First-principles data

[DFT-PBE] Ta2ZrS6 (space group #162): volume of the unit cell (Z = 1) = 208.3 Å³, volume per atom = 23.14 Å³
[DFT-r2SCAN] Zn3NiMg2 (space group #166): volume of the unit cell (hexagonal axes) = 269.0 Å³, number of atoms in the cell = 18
[DFT-r2SCAN] Ni3CdO4 (space group #223): volume of the unit cell (Z = 2) = 159.7 Å³
[DFT (LDA)] LaMg2 (space group #194): volume of the unit cell = 154.1 Å³, number of formula units Z = 2
[DFT-r2SCAN] KSeO2F (space group P21/m): volume of the unit cell = 182.1 Å³, number of atoms in the cell = 10, volume per atom = 18.21 Å³
[r²SCAN+rVV10] CoNi3F4Br4 (space group Cm) (remark: not the ground state): volume of the unit cell = 435.3 Å³, number of atoms in the cell = 24
[BEEF-vdW] GaHg2CuTeS3 (space group #1): volume of the unit cell (Z = 1) = 205.0 Å³
[PBEsol+D3(BJ)] Cu2In (space group Cmcm): volume of the unit cell (Z = 4) = 167.8 Å³, volume per atom = 13.98 Å³
[r²SCAN+D3(BJ)] Ta2MoCO2 (space group Pm): volume of the unit cell (6 atoms) = 69.16 Å³, volume per atom = 11.53 Å³
[rev-vdW-DF2] ReWS2Te2 (space group #187): volume of the unit cell = 129.8 Å³, number of formula units Z = 1
[EAM (force field)] FeAg (space group R-3m): volume of the unit cell (hexagonal axes, 6 atoms) = 89.53 Å³
[DFT-r2SCAN] RbCsSeO4 (space group #164): volume of the unit cell = 290.8 Å³, number of atoms in the cell = 14